When monoclinic Ti5NbN6 (C2/m, #12) is calculated with r2SCAN meta-GGA, the volume is 9.7 Å³/atom. We ran r2SCAN meta-GGA on monoclinic Sr2Zn2Al (C2/m, #12) and found that its volume is 27.1 Å³/atom. When cubic AgAuZnGa (F-43m, #216) is calculated with r2SCAN meta-GGA, the volume is 16.1 Å³/atom. We ran r2SCAN+U+rVV10 on rhombohedral NiNbF8 (R3, #146) and found that its volume is 12.4 Å³/atom.